YSc₃O₆ in P2₁/m, monoclinic, neutral vacancy on the Sc sublattice, 2e site (0.45, 0.25, 0.33), under Sc-rich conditions
functional: DFT (r2SCAN)
formation energy before geometry optimization: 15.46 eV

HfTiN in Cmmm, orthorhombic
functional: DFT (r2SCAN)
elastic stiffness constant C44: 159 GPa
elastic stiffness constant C55: 134 GPa
elastic stiffness constant C66: 44.3 GPa

distorted perovskite SrHfS₃
functional: DFT (r2SCAN)
conduction-band effective mass along b: 0.29 mₑ
electron m* (∥ a): 0.79 mₑ
electron mass parallel to the c-axis: 1.4 mₑ

CdMn₃Cl₈ in R-3m, rhombohedral
functional: r2SCAN+U+rVV10
conduction-band effective mass: 0.66 mₑ

BaAgScF₆ in P-31c, trigonal
functional: DFT (r2SCAN)
minimum scandium–fluorine bond distance d_min: 2.02 Å
minimum silver–fluorine bond distance d_min: 2.45 Å
minimum barium–fluorine bond distance d_min: 2.62 Å

VO2 in Pmma, neutral V vacancy, site 2f at 0.25 0.5 0.73, V-rich
functional: r2SCAN+U
change in total magnetization: -5 μ_B

alpha-Bi(SeO₃)Cl
functional: r2SCAN+rVV10
E_f: -1.15 eV atom⁻¹

CsSn4Bi3 in P4/mmm
functional: DFT (r2SCAN)
lowest Γ-point phonon frequency excluding acoustic modes (imaginary reported as negative): 25.00 cm^-1

shandite-type Rh₃Pb₂Se₂
functional: DFT (r2SCAN)
a-axis plasma energy: 2.7 eV
c-axis plasma frequency: 2.4 eV

ZrSnPtS6 in P-31c
functional: rev-vdW-DF2
volume: 22.2 Å^3/atom

Cs₆H₅Br in C2/m, monoclinic
functional: r2SCAN+rVV10
bromine electric field gradient (Vzz): -0.33 ×10²¹ V/m²
EFG asymmetry (Br): 0.75
Br quadrupolar coupling magnitude: 2.49 MHz
frequency of the uppermost Br NQR line: 1.36 MHz

BiRuSe in P2₁/c, monoclinic, I-for-Se substitution
functional: hybrid DFT (HSE06)
remark: further charges may be stable
(+/0) charge transition level above the VBM: 0.94 eV
(+/0) charge transition level below the CBM: 0.00 eV